DFT results

We ran DFT-PBEsol on RuMn₃S₈ (ruthenium manganese sulfide) (No. 148) and found that its unit cell volume (hexagonal axes) is 492.5 Å³ and its number of formula units Z is 3.